crystal & symmetry & case & method & remark & result & measured \\
\hline
Ca3MgFe2O9 & P-3m1 & - & DFT-HSE06 & - & theoretical density 4.157 g/cc; ⟨d_NN⟩ 1.968 angstrom; a 5.295 angstrom; unit-cell edge length c 6.585 angstrom; average of the 12 shortest interatomic distances from the Ca site 2.663 angstrom & - \\
Al2Se3 & P3m1 & - & r2SCAN+rVV10 & - & energy above hull (E_hull) 22 meV atom⁻¹; cohesive energy per atom 4.09 eV atom⁻¹; theoretical density 4.21 g/cc & Al2Se3 (defect wurtzite, P63mc): density 3.91 g/cm³; Al2Se3 (phase not stated): cohesive energy 3.93 eV per atom (heats of formation) \\
La3BeSbS7 & P63 & - & DFT-r2SCAN & - & mean Bader effective charge Q_B of La 1.95 e; mean Bader effective charge Q_B of Be 1.68 e; mean Bader effective charge Q_B of Sb 1.12 e; mean Bader effective charge Q_B of S -1.24 e & - \\
Hf2ZrCo & P4/mmm & - & DFT-r2SCAN & - & CIE 1976 lightness 78; color coordinate a* 0.00; colour coordinate b* 4; C*_ab 4 & - \\
Zn2SnGeAs4 & I-4 & - & r2SCAN + SOC & The undoped crystal's own electrons and holes change the coefficient by 10 μV/K or more up to 10¹⁸ per cm³ at 600 K and up to 10¹⁹ at 900 K, and the second set's often at heavier doping and lower temperature too. Those values, of which some even have their sign reversed, hang on the gap, and on giving electrons and holes the same relaxation time. r2SCAN usually makes a gap too narrow. HSE06 gives these bands a gap of 0.82 eV & n_i at room temperature 9.1e+14 cm⁻³; n_i at 600 K 1.2e+17 cm⁻³; n_i at 900 K 1e+18 cm⁻³ & - \\
Cu3Sn & P63/mmc & - & DFT-r2SCAN & - & vibrational contribution to the free energy at 50 K 24 meV atom⁻¹; vibrational contribution to the free energy at 100 K 19 meV atom⁻¹; vibrational contribution to the free energy at 200 K -4 meV atom⁻¹; vibrational contribution to the free energy at 298 K -39 meV atom⁻¹; vibrational contribution to the free energy at 600 K -188 meV atom⁻¹; vibrational contribution to the free energy at 1000 K -447 meV atom⁻¹ & - \\
Sc2Zr3Ni2 & C2/m & - & DFT-r2SCAN & - & shear modulus of elasticity 34.5 GPa; tensile modulus 92.2 GPa; transverse contraction ratio 0.34; theoretical density 5.77 g/cc; bulk modulus 93.4 GPa; A^U 0.29 & - \\
C16H9NO2S & P-1 & - & r2SCAN+rVV10 & - & effective mass of holes at an angle of 7° to [101] 1.6 mₑ; effective mass of holes at an angle of 15° to [10−1] 8.9 mₑ; hole effective mass at 8° from the normal to the ac plane 15 mₑ & - \\
Ca2Ir2Si & C2/c & - & DFT-r2SCAN & - & shear modulus of elasticity 43.6 GPa; tensile modulus 115 GPa; transverse contraction ratio 0.32; theoretical density 8.11 g/cc; bulk modulus 101 GPa; A^U 0.51 & - \\
Li(H2SeO3)(HSeO3) & Pc & - & DFT-r2SCAN & - & highest longitudinal piezoelectric constant e 0.39 C/m²; piezoelectric coefficient d_33 maximized over crystal orientation 8.2 pC/N; highest piezoelectric d constant for shear deformation 8.7 pC/N; magnitude of d_h 6.6 pC/N; piezoelectric voltage constant g_33 maximized over crystal orientation 134 mV m/N; square of the maximum thickness-mode electromechanical coupling factor 4.8 % & - \\
a-Al21.8Ti10.7Zr4.4O63 & - & - & r2SCAN+rVV10 & a learned potential made the glass & mass per unit volume 3.77 g/cc & - \\
SrCaU2O8 & R-3m & - & DFT-r2SCAN & - & average electron effective mass 4.10 mₑ & - \\
Pb5ZrTi4O15 & Cmm2 & - & DFT-r2SCAN & - & elastic stiffness constant C44 50.6 GPa; elastic stiffness constant C55 50.3 GPa; elastic stiffness constant C66 66.3 GPa & - \\
Ca3AlP3 & Cmce & - & DFT-r2SCAN & - & average vibrational frequency of the calcium atoms 165 cm⁻¹; average vibrational frequency of the aluminum atoms 318 cm⁻¹; average vibrational frequency of the phosphorus atoms 234 cm⁻¹ & - \\
Hg2CdZnS4 & I-42m & Li on Hg's site & r2SCAN with HSE06 band edges & - & (+/-) charge transition level above the VBM 0.23 eV; (+/-) charge transition level below the CBM 1.14 eV & - \\
CaHfO3 & R-3 & mobile holes (h⁺) & r2SCAN + SOC & - & maximum PF/τ at room temperature 26 ×10¹⁰ W/(m K² s); maximum PF/τ at 600 K 27 ×10¹⁰ W/(m K² s); maximum PF/τ at 900 K 25 ×10¹⁰ W/(m K² s) & - \\
Cs2RbPa2O7 & I4/mmm & - & DFT-r2SCAN & - & Pa 5f electron count per atom (filled states) 1.6; occupied Pa 5f band center relative to the Fermi level -1.43 eV; O 2p electron count per atom (filled states) 4.7; occupied O 2p band center relative to the Fermi level -1.57 eV & - \\
Sc3Co2Si2 & Pbcm & - & DFT-r2SCAN & - & scandium 3d density of states at the Fermi energy per eV per scandium atom 0.73; cobalt 3d density of states at the Fermi energy per eV per cobalt atom 0.58; silicon 3p density of states at the Fermi energy per eV per silicon atom 0.26 & - \\
amorphous Hf0.7In0.3O1.85 on GaN & - & - & dielectric-dependent PBE0 & a learned potential made the glass & calculated E_g of the dielectric 4.877 eV & - \\
Na6RhF12 & P-1 & - & DFT-r2SCAN & - & hole effective mass at 23° from the normal to the ab plane 5.0 mₑ; m_h* (12° from a) 33 mₑ & - \\
NaAcCoO4 & P21/m & - & r2SCAN+U & - & valence-band separation E_v1 − E_v2 within the VBM spin channel 0.01 eV & - \\
Al2SnSi3O11 & P1 & - & rVV10 & - & compression modulus 55 GPa & - \\
MnGeTe3 & R-3 & - & DFT-r2SCAN & - & shear modulus of elasticity 10 GPa; tensile modulus 27 GPa & - \\
VMnFe2 & F-43m & - & DFT-r2SCAN & - & real part of the dielectric function at 633 nm 6.1; absorptive part ε_2 of the complex permittivity for 633 nm light 29 & - \\
Ag(C6H4N2)2(NO3) & C2 & - & r2SCAN+rVV10 & - & c-axis hole effective mass 2.4 mₑ; b-axis hole effective mass 5.8 mₑ & - \\
SiGeC2 & P-4m2 & - & RPA@r2SCAN & - & energy relative to the composition-weighted average of SiC and GeC in their F-43m forms 4.965 meV atom⁻¹ & - \\
YFeTeO6 & P-31c & - & r2SCAN+U & - & Y root mean square displacement (1D RMSD) at 0 K 0.036 angstrom; Fe root mean square displacement (1D RMSD) at 0 K 0.039 angstrom; Te root mean square displacement (1D RMSD) at 0 K 0.028 angstrom; O root mean square displacement (1D RMSD) at 0 K 0.054 angstrom & - \\
Sc2TiPtN & P4/mmm & - & DFT-r2SCAN & - & magnitude of the Ti spin magnetic moment with spin-orbit coupling 0.27 Bohr magnetons & - \\
KGaH4 & Pnma & Zn-for-Ga substitution, chemical potentials set by the host's decomposition products & r2SCAN with HSE06 band edges & further charges may be stable & energy of defect formation with the Fermi level at the gap centre 1.22 eV & - \\
Tl2HgSiS4 & I-42m & - & r2SCAN+rVV10 & - & hole effective mass in the ab plane 0.70 mₑ; c-axis hole effective mass 4.0 mₑ & - \\
Pt2SbSe3 & P-3m1 & - & DFT-r2SCAN & - & calculated energy gap 0.00 eV & - \\
La2Co2Cu & Immm & - & DFT-r2SCAN & - & shear modulus of elasticity 20.9 GPa; tensile modulus 57.2 GPa; transverse contraction ratio 0.37; theoretical density 7.65 g/cc; bulk modulus 71.1 GPa; A^U 1.4 & - \\